{"compound": "monoclinic CaV₃O₆", "space_group": "#14", "method": "r2SCAN+U", "K0 [GPa]": 170}
{"compound": "epsilon-Ag₂V₄O₁₁", "method": "r2SCAN + SOC", "remark": "The undoped crystal's own electrons and holes change the coefficient by 10 μV/K or more up to 10¹⁸ per cm³ at 600 K and up to 10²⁰ at 900 K, and the second set's often at heavier doping and lower temperature too. Those values, of which some even have their sign reversed, hang on the gap, and on giving electrons and holes the same relaxation time. r2SCAN usually makes a gap too narrow. HSE06 gives these bands a gap of 1.87 eV", "intrinsic Seebeck coefficient at 600 K with DOS scattering [μV/K]": -581, "intrinsic Seebeck coefficient at 900 K with DOS scattering [μV/K]": -474}
{"compound": "tetragonal PuOs₂Si₂", "space_group": "#139", "method": "r2SCAN", "plasma frequency ωp [eV]": 3.47, "rms Fermi velocity ⟨v_F²⟩^(1/2) [×10⁵ m/s]": 3.13, "resistivity–mean free path product (ρλ) [×10⁻¹⁶ Ω m²]": 15.2, "min. plasma freq. [eV]": 3.40, "maximum plasma frequency [eV]": 3.50, "electrical resistivity times electron mean free path (ρ·λ) for transport along the best axis [×10⁻¹⁶ Ω m²]": 14.5}
{"compound": "TaGaSi", "space_group": "Cmcm", "system": "(010) surface", "method": "RPBE", "energy of hydrogen adsorption with the revised Perdew–Burke–Ernzerhof (RPBE) functional [eV]": -0.03}
{"compound": "monoclinic C₆H₆N₂OS₂", "space_group": "#4", "method": "AK13", "theoretical bandgap energy [eV]": 1.96}
{"compound": "monolayer W₀.₇₅Mo₀.₂₅Te₂ stacked on monolayer phosphorene", "method": "r2SCAN+rVV10", "E_bind [meV/Å^2]": 18.9, "interfacial distance [Å]": 3.66, "interface dipole Δ [eV]": -0.141}
{"compound": "A-site-ordered perovskite BiCu₃Cr₄O₁₂", "method": "r2SCAN+U", "EFG asymmetry parameter η at the Cr site": 0.00, "absolute value of the nuclear quadrupole coupling constant of chromium [MHz]": 16.7, "highest ν_NQR(Cr) [MHz]": 8.33, "electric field gradient Vzz at O [×10²¹ V/m²]": -2.75, "EFG asymmetry parameter η at the O site": 0.78, "absolute value of the nuclear quadrupole coupling constant of oxygen [MHz]": 1.70}
{"compound": "rhombohedral Gd₃ScO₆", "space_group": "#148", "method": "r2SCAN", "electric field gradient Vzz at Gd [×10²¹ V/m²]": -14.4, "EFG asymmetry parameter η at the Gd site": 0.27, "absolute value of the nuclear quadrupole coupling constant of gadolinium [MHz]": 442, "highest ν_NQR(Gd) [MHz]": 224}
{"compound": "D019 Fe3Sn", "space_group": "P63/mmc", "method": "r2SCAN", "mean imaginary part of the interband dielectric function from 800 to 2500 nm": 30}
{"compound": "cubic Mo₃Ir", "space_group": "#223", "system": "In-on-Ir substitution (In_Ir), 1/8 substitution", "method": "r2SCAN", "N(E) within ~0.4 eV of EF [states/eV per atom]": 0.985}
{"compound": "monoclinic ordered Ba₀.₅Ca₀.₅LaTe₂", "space_group": "#10", "method": "r2SCAN+rVV10", "spectral reflectance R(λ) at 450 nm [%]": 21, "spectral reflectance R(λ) at 550 nm [%]": 13, "spectral reflectance R(λ) at 633 nm [%]": 11, "spectral reflectance R(λ) at 650 nm [%]": 11}
{"compound": "tetragonal HfMnPt₂", "space_group": "#139", "method": "LDA", "net spin moment [Bohr magnetons per atom]": 0.88}